Simulation summary

[r2SCAN] NaSrB2S4 (I4/mcm): conventional cell volume = 660.8 Å³, number of atoms in the cell = 32
[LDA] InGaN2 (P3m1, #156): conventional cell volume = 105.3 Å³, number of formula units Z = 2